Computed values

Formula  Symmetry  Functional  Result
TiTaPdPt  P4mm  r²SCAN  Ta NQCC (absolute value) 402 MHz; highest-frequency Ta NQR line 86.2 MHz; principal component of the electric field gradient at the palladium site -9.19 ×10²¹ V/m²; η_Q(Pd) 0.00; Pd NQCC (absolute value) 147 MHz; highest-frequency Pd NQR line 44.0 MHz
C13H10Cl5NO  P-1  r²SCAN+rVV10  N NQCC (absolute value) 3.79 MHz; highest-frequency N NQR line 3.04 MHz
CsEuI2Cl  No. 127  r²SCAN+rVV10  Eu NQCC (absolute value) 288 MHz; highest-frequency Eu NQR line 86.5 MHz; principal component of the electric field gradient at the iodine site 7.09 ×10²¹ V/m²; η_Q(I) 0.70; I NQCC (absolute value) 118 MHz; highest-frequency I NQR line 32.7 MHz
La-Ni-Ru compound La6Ni2Ru  No. 14  r²SCAN  Ru NQCC (absolute value) 28.2 MHz; highest-frequency Ru NQR line 7.49 MHz
K2NiBr2Cl4  No. 139  r²SCAN+U+rVV10  Ni NQCC (absolute value) 4.89 MHz; highest-frequency Ni NQR line 2.44 MHz; principal component of the electric field gradient at the bromine site 56.5 ×10²¹ V/m²; η_Q(Br) 0.00; Br NQCC (absolute value) 422 MHz; highest-frequency Br NQR line 211 MHz
ZnSbF6  No. 148  r²SCAN  Sb NQCC (absolute value) 11.3 MHz; highest-frequency Sb NQR line 3.39 MHz; principal component of the electric field gradient at the fluorine site 15.0 ×10²¹ V/m²; η_Q(F) 0.15
calcium manganese oxide CaMn2O4  No. 2  r²SCAN+U  Mn NQCC (absolute value) 17.0 MHz; highest-frequency Mn NQR line 4.82 MHz
cesium silver aluminum antimonide Cs2AgAlSb2  No. 72  r²SCAN+rVV10  Sb NQCC (absolute value) 53.7 MHz; highest-frequency Sb NQR line 14.3 MHz
MgAlVO4  Imma  r²SCAN+U  Al NQCC (absolute value) 1.14 MHz; highest-frequency Al NQR line 0.326 MHz; principal component of the electric field gradient at the vanadium site -7.05 ×10²¹ V/m²; η_Q(V) 0.45; V NQCC (absolute value) 8.86 MHz; highest-frequency V NQR line 1.86 MHz
Sr2GaO3Cl  No. 129  r²SCAN  Cl NQCC (absolute value) 0.552 MHz; highest-frequency Cl NQR line 0.276 MHz
C6H8MnO4S2  P21212  r²SCAN+rVV10  S NQCC (absolute value) 38.4 MHz; highest-frequency S NQR line 20.8 MHz
KAsTeO6  P312  r²SCAN  O NQCC (absolute value) 7.28 MHz; highest-frequency O NQR line 1.94 MHz